Computed values

Q: What does r2SCAN meta-GGA give for cubic NbCoIrZn intermetallic [F$\bar{4}$3m]?
A: The bulk modulus K is 218 GPa.